Calculated properties

We ran WC on AlCo$_{4}$Ti$_{5}$ (P4/mmm) (-3% equibiaxial strain in (110), other strain components zero) and found that its highest spin moment of any atom is 0.494 μ_B.
When NiRhAl3 (Cmcm) is calculated with r2SCAN, the atomic volume is 13.2 Å3/atom.
We ran PBEsol on Pb at the Sb position in ZnCoSb (F$\bar{4}$3m) (1 of 8 replaced) and found that its D(E) averaged from about 0.4 eV below to about 0.4 eV above E$_{F}$ is 0.734 states/eV per atom.
We ran r²SCAN+rVV10 on MgN$_{2}$H$_{6}$Br$_{2}$ (Pnma) and found that its crystal density is 2.64 g/cm3.
As measured, VKF3 (Pm-3m) has a Néel temperature of 120 K (perovskite) and a Curie-Weiss temperature of -220 K (cubic perovskite, magnetic susceptibility). We ran r²SCAN+U on perovskite VKF$_{3}$ and found that its critical temperature for antiferromagnetic order is 101 K, its magnetic transition temperature (MFA) is 140 K, its paramagnetic Curie–Weiss temperature is -142 K, its spin-wave bandwidth is 24 meV and its fastest spin-wave speed is 8.7 km/s.
When BaNpO4 (Pbcm) is calculated with r²SCAN+rVV10, the rigidity modulus is 41 GPa and the elastic modulus is 108 GPa.
We ran r2SCAN on Mg4NiCu2 (R-3m) and found that its unscreened Drude plasma energy is 5.69 eV, its minimum principal-axis bare plasma energy ħω_p,min is 4.99 eV, its lowest plasmon frequency is 11.99 eV, its plasmonic figure of merit −ε′/ε″ at 633 nm is 0.71, its absorptance averaged over the solar spectrum in the opaque limit is 29 % and its fraction of daylight transmitted by a 10-nm-thick film is 25 %.
We ran r2SCAN on ScMg$_{3}$O$_{4}$ (Cmmm) and found that its crystal density is 3.81 g/cm3, its energy relative to competing phases is 190 meV atom⁻¹, its E$_{coh}$ is 5.44 eV atom⁻¹ and its electronic DOS g(E$_{F}$) is 0.16 per eV per atom.
We ran r2SCAN on Sc$_{2}$La$_{2}$O$_{5}$ (Imma) and found that its atomic volume is 14.6 Å3/atom.
We ran r2SCAN on VNiRuIr (Pmmm) and found that its bulk modulus is 297 GPa.
We ran PET-OMAD-S (machine-learned potential) on InMg$_{2}$Sr (F$\bar{4}$3m) and found that its modulus of rigidity (Hill average) is 15.83 GPa, its polycrystalline Young's modulus (Hill) is 40.80 GPa, its elastic stiffness constant C$_{11}$ is 44.39 GPa, its elastic stiffness constant C$_{12}$ is 26.01 GPa, its elastic stiffness constant C$_{44}$ is 22.79 GPa and its Hill-averaged Poisson ratio is 0.288.
When Ag$_{3}$PS$_{4}$ (P$\bar{4}$3n) is calculated with r2SCAN, the formation energy relative to the convex hull is 27 meV atom⁻¹, the E$_{coh}$ is 3.22 eV atom⁻¹ and the crystal density is 4.83 g/cm3.